Simulation summary

Formula & Space group & Functional & E$_{g}$ (HSE06+SOC) [eV] & HSE06 spin splitting at the valence band maximum [meV] & Linear-in-k spin-splitting parameter of the valence band edge from HSE06 [eV Å] & Rashba contribution to the spin texture at the valence band edge (HSE06) [%] & Proportion of spin along one axis at the top of the valence band (HSE06 functional) [%] & Overall uniaxial spin fraction at the valence band maximum in HSE06 [%] \\
\hline
Bi$_{5}$Sb$_{3}$C$_{6}$H$_{12}$Te$_{10}$Cl$_{4}$ & P1 & HSE06 with spin-orbit coupling & 0.24 & 110 & 1.79 & 99 & 57 & 55 \\